First-principles data

With PET-MAD, on structures that it relaxed and DFT didn't, we obtain for the (0001) surface of TiNb2C2 [R-3m] (remark: on (0001), with the saddle 0.46 eV below the gas) a barrier to splitting gaseous H2O by a learned potential, which relaxed the structures of 0.00 eV.